DFT results

Mg3 O8 Sn2 Zn1 (space group P-3m1, No. 164); DFT (PBEsol); lowest q = 0 optical phonon frequency ν_opt (minus sign if imaginary): -54.57 cm-1; average high-frequency dielectric constant: 4.100; orientationally averaged refractive index in the long-wavelength limit: 2.025
Ta2 W3 Zr1 (space group P4/mmm, No. 123); SevenNet-0 (machine-learned potential); lowest q = 0 optical phonon frequency ν_opt (minus sign if imaginary): 62.16 cm-1
Al1 C2 Ta3 (space group P6_3/mmc, No. 194), P = 4 GPa; PET-MAD-S 1.6 (machine-learned potential); lowest q = 0 optical phonon frequency ν_opt (minus sign if imaginary): 50.06 cm-1
O4 Te1 Zn1 (space group P2/c, No. 13); DFT (PBEsol); lowest q = 0 optical phonon frequency ν_opt (minus sign if imaginary): 108.8 cm-1
B1 Ga1 P4 Sb2 (space group Pm, No. 6); DFT (r2SCAN); lowest q = 0 optical phonon frequency ν_opt (minus sign if imaginary): 62.52 cm-1
Hg3 Mg1 S1 Se1 Te2 (space group Cm, No. 8); MACE-MPA-0 (machine-learned potential); lowest q = 0 optical phonon frequency ν_opt (minus sign if imaginary): 22.01 cm-1
Ag3 F1 O4 S1 (space group P-43m, No. 215), -3% uniaxial deformation along [110]; DFT (PBEsol); lowest q = 0 optical phonon frequency ν_opt (minus sign if imaginary): 23.72 cm-1
rhombohedral KNbO3 (space group R3m), -0.75% uniaxial strain along [1-100]; DFT (r2SCAN); lowest q = 0 optical phonon frequency ν_opt (minus sign if imaginary): 81.73 cm-1; average high-frequency dielectric constant: 4.890; orientationally averaged refractive index in the long-wavelength limit: 2.211; vs observed: unstrained KNbO3 (Amm2): electronic permittivity = 4.5 (single crystal, at 1060 nm, square of refractive index at 1.06 um), refractive index = 2.33 (at 633 nm)
Cd1 Mg2 S5 Zn2 (space group R3m, No. 160); DFT (PBEsol); lowest q = 0 optical phonon frequency ν_opt (minus sign if imaginary): 31.84 cm-1; average high-frequency dielectric constant: 5.289; Tr(κL)/3 at 300 K: 7.909 W m-1 K-1; lattice thermal conductivity perpendicular to the c axis at 300 K: 9.812 W m-1 K-1; lattice thermal conductivity (κxx + κyy + κzz)/3 at 300 K with one isotope per element: 8.166 W m-1 K-1; orientationally averaged refractive index in the long-wavelength limit: 2.300
CoAl (space group P213); DFT (PBEsol); lowest q = 0 optical phonon frequency ν_opt (minus sign if imaginary): 141.2 cm-1
Hf1 S2 Sn1 Te2 (space group P3m1, No. 156), +1% uniaxial deformation along [11-20]; rVV10; lowest q = 0 optical phonon frequency ν_opt (minus sign if imaginary): 13.94 cm-1
Ga2AlTe3 (space group C2/m), +2.4% uniaxial strain along [010], other dimensions held; rVV10; lowest q = 0 optical phonon frequency ν_opt (minus sign if imaginary): 39.52 cm-1
CsInBr2 (space group R-3m); PET-OMAD-S (machine-learned potential); lowest q = 0 optical phonon frequency ν_opt (minus sign if imaginary): 34.15 cm-1
Fe2MnB2 (space group P4/mbm); SevenNet-0 (machine-learned potential) (remark: doubtful: it relaxed to a cell whose proportions differ from the given one's by over 8%); lowest q = 0 optical phonon frequency ν_opt (minus sign if imaginary): 127.9 cm-1
Al1 Pt1 Rh2 (space group P4/mmm, No. 123); hybrid DFT (HSE06); lowest q = 0 optical phonon frequency ν_opt (minus sign if imaginary): 129.0 cm-1
Ba2 Ge1 Li3 (space group R-3m, No. 166); PET-MAD-S 1.6 (machine-learned potential) (remark: doubtful: it relaxed to a cell whose proportions differ from the given one's by over 8%); lowest q = 0 optical phonon frequency ν_opt (minus sign if imaginary): 33.21 cm-1